Compound & Space group & Method & Result \\
\hline
NiPt$_{7}$Cu & Imm2 & r²SCAN & volume of the conventional unit cell 260.7 Å³; number of atoms in the cell 18 \\
La$_{8}$AuGe$_{5}$ & I$\bar{4}$ & r²SCAN & unit cell volume 824.3 Å³; number of atoms in the cell 28 \\
W$_{2}$S$_{5}$ & Amm2 & r2SCAN+rVV10 & volume of the conventional unit cell (28 atoms) 560.3 Å³ \\
Al4P2AsSb & Cm & GGA-PBE & unit cell volume 378.5 Å³; number of atoms in the cell 16 \\
Mg3Sb2 & P2/m & r²SCAN & unit cell volume (Z = 6) 844.8 Å³ \\
Na2HgGeO4 & Pc, no. 7 & r²SCAN & unit cell volume 237.4 Å³; number of formula units Z 2 \\
TaAs$_{2}$ & C2/m & r²SCAN & unit-cell volume (Z = 4) 216.6 Å³ \\
Ti$_{3}$VO$_{6}$ & R3 & GGA-PBEsol & cell volume (hexagonal axes) 301.7 Å³; number of atoms in the cell 30 \\
Na$_{2}$SiO$_{3}$ & Cmc2$_{1}$ & r²SCAN & unit cell volume (24 atoms) 305.8 Å³; volume per atom 12.74 Å³ \\
BaMn$_{2}$P$_{2}$ & I4/mmm & GGA-PBEsol & conventional cell volume 177.4 Å³; number of formula units Z 2; volume per atom 17.74 Å³ \\
Ca6Bi3Br2Cl & P31m & PET-OMAD-S (machine-learned potential) & unit cell volume 424.1 Å³; number of formula units Z 1 \\
HgI2-type ZnCl$_{2}$ & - & HSE06+D3 & volume of the conventional unit cell (6 atoms) 142.3 Å³ \\
Ag$_{3}$BO$_{3}$ & R$\bar{3}$c & GGA-PBE & volume of the conventional unit cell (hexagonal axes) 1208 Å³; number of formula units Z 12 \\
NbMoRuCo$_{3}$ & R3m & GGA-PBEsol & cell volume V (hexagonal axes) 227.9 Å³; number of atoms in the cell 18 \\
BaBiAsO$_{6}$ & P312 & GGA-PBEsol & cell volume V 138.6 Å³; number of atoms in the cell 9; volume per atom 15.40 Å³ \\
Li$_{6}$Tl$_{2}$Si & Cmmm & r²SCAN & unit cell volume 345.6 Å³; number of formula units Z 2 \\
In$_{2}$GaP$_{3}$ & P$\bar{3}$m1 & RPBE+D3 & unit cell volume 118.0 Å³; number of atoms in the cell 6; volume per atom 19.67 Å³ \\
La$_{2}$Al$_{3}$Ga & Pmm2 & HISS & unit cell volume 150.3 Å³; number of formula units Z 1; volume per atom 25.05 Å³ \\
Sr$_{3}$ONF & Imm2 & r²SCAN & unit cell volume 218.5 Å³; number of formula units Z 2; volume per atom 18.21 Å³ \\
MoN & R3m & optB88-vdW & cell volume (hexagonal axes, 12 atoms) 121.8 Å³; volume per atom 10.15 Å³ \\
C$_{6}$H$_{18}$Si$_{2}$Po & C2/c & PET-MAD-S 1.6+D3(BJ) (machine-learned potential) & unit-cell volume (108 atoms) 1184 Å³ \\
Ge$_{2}$Sn$_{2}$S$_{3}$Se & Pm & GGA-PBEsol & unit cell volume 177.1 Å³; number of formula units Z 1 \\
RbGaTe2 & P63/mmc & GGA-PBEsol & unit cell volume (Z = 2) 252.6 Å³ \\
ε-FeSi & P2$_{1}$3 & r²SCAN & cell volume V (Z = 4) 87.84 Å³; volume per atom 10.98 Å³ \\
Ta6Mo2W3Co & Immm & GGA-PBEsol & volume of the unit cell (Z = 2) 385.3 Å³ \\
Sb$_{4}$SiSe$_{2}$S$_{6}$ & R3m & r²SCAN & conventional cell volume (hexagonal axes) 1044 Å³; number of atoms in the cell 39 \\
GaAlSb2 & P-4m2 & r2SCAN+rVV10 & volume of the conventional unit cell 230.5 Å³; number of formula units Z 2 \\
Ba$_{2}$CaSb$_{2}$ & P$\bar{3}$m1 & HSE & cell volume 205.4 Å³; number of formula units Z 1 \\
GeSi$_{5}$ & P3m1 & GGA-PBE & unit cell volume (12 atoms) 252.1 Å³ \\
zircon-type ZrSiO$_{4}$ & - & r2SCAN+rVV10 & unit-cell volume 261.4 Å³; number of atoms in the cell 24 \\
Ba2PdH4 & P21/m & r²SCAN & volume of the unit cell 249.6 Å³; number of atoms in the cell 14; volume per atom 17.83 Å³ \\
CrV$_{2}$O$_{6}$ & P$\bar{1}$ & r2SCAN+U & unit cell volume (18 atoms) 230.8 Å³; volume per atom 12.82 Å³ \\